Computed values

When Hg$_{2}$SiF$_{6}$ in P$\bar{1}$, triclinic is calculated with r2SCAN+rVV10, the hull distance is 0.0 meV atom⁻¹, the cohesive energy is 3.83 eV per atom, the density is 7.02 g/cm3 and the E$_{form}$ (SOC) is -2.528 eV per atom.